1. V2WMoTe8 [P3m1]: rev-vdW-DF2 (remark: another spin order may be lower) magnetic moment per formula unit 1.73 μB
2. MoB$_4$ [P6$_3$/mmc, No. 194]: DFT (r2SCAN) net moment 0.00 μB/formula unit
3. PtGaAl [F-43m, No. 216]: DFT (r2SCAN) total magnetic moment per formula unit 0.00 μB
4. KAlTe$_2$ [I-4m2, No. 119]: HSEsol magnetic moment 0.00 μB per formula unit
5. ErAlH$_6$ [R-3m, No. 166]: DFT (LDA) (remark: another spin order may be lower) total spin moment per formula unit 2.92 μB
6. Hf2CuSi6 [Cmmm]: DFT (r2SCAN) magnetic moment per formula unit 0.00 μB
7. WAgCoCu [F-43m, No. 216]: MGGAC (remark: doubtful; another spin order may be lower) net magnetic moment 1.52 μB/formula unit
8. Ga$_4$SnSb$_2$Te [I-42m, No. 121]: HSEsol total magnetic moment per formula unit 0.00 μB